DFT results

LaPdPb (space group P-62m) by r²SCAN => cell volume (Z = 3) 225.4 Å³, volume per atom 25.05 Å³
CsBiS2 (space group #166) by r2SCAN+rVV10 => cell volume (hexagonal axes) 361.3 Å³, number of atoms in the cell 12
Ca2Pd (space group I4/mcm) by BEEF-vdW => cell volume (12 atoms) 342.6 Å³, volume per atom 28.55 Å³
Ge5F12 (space group P21/c) by r2SCAN+rVV10 => cell volume (Z = 2) 482.1 Å³